- Ge(SO3)2 [P21/c], interstitial germanium: r2SCAN with HSE06 band edges (remark: further charges may be stable) emission bandwidth at 300 K for hole capture by a center of charge 0 0.72 eV
- KLi2AgBr4 [I-42m]: r2SCAN+rVV10 shifted to the HSE06 gap direct-transition absorption onset at α = 1 × 10⁴ cm⁻¹ 4.49 eV, computed absorption edge offset above Eg 0.03 eV, direct-transition absorption onset at α = 10 × 10⁴ cm⁻¹ 5.51 eV, α_dir(589 nm) 0.00 per μm, limiting efficiency of a 0.5-micrometre-thick solar cell based on the direct absorption spectrum 0.0 %
- K2BrI [R-3m]: BEEF-vdW softest optical mode frequency at q = 0 (negative if unstable) 57.66 cm-1
- MoTeS/HfS2 heterobilayer: HSE06 with r2SCAN's spin-orbit shift computed bandgap of HfS2 2.01 eV, computed bandgap of MoTeS 1.49 eV
- Hf4FePd [P4/mcc]: r2SCAN partial DOS of Hf 5d states at EF per eV and Hf atom 1.07, partial DOS of Fe 3d states at EF per eV and Fe atom 0.88, partial DOS of Pd 4d states at EF per eV and Pd atom 0.26
- Eu3SbBr3 [Pm-3m]: r2SCAN+rVV10 volume 35.0 Å³/atom
- LiZn2GaS4 [I-42m]: MACE-MPA-0 (machine-learned potential) (remark: without LO-TO splitting) highest Γ-point phonon frequency 382 cm-1
- MnNiIr6 [P4/mmm]: r2SCAN ρλ along the worst axis 7.53 ×10⁻¹⁶ Ω m², spin polarization of the current 15 %
- higher manganese silicide Mn4Si7, fluorine interstitial defect: r2SCAN volume occupied by a single inserted F atom 17.3 Å³, change in total magnetic moment of the cell on adding one F atom 1 μ_B
- LiCrO2 [C2/m]: r2SCAN net spin moment 0.00 μ_B/atom
- RhPS [P213], same cell size and shape as RhPSe: DSH computed E_gap 1.83 eV
- NdSbO4 [P21/c]: r2SCAN vibrational contribution to the free energy at 50 K 66 meV atom⁻¹, vibrational contribution to the free energy at 100 K 65 meV atom⁻¹, vibrational contribution to the free energy at 200 K 55 meV atom⁻¹, vibrational contribution to the free energy at 298 K 39 meV atom⁻¹, vibrational contribution to the free energy at 600 K -48 meV atom⁻¹, vibrational contribution to the free energy at 1000 K -219 meV atom⁻¹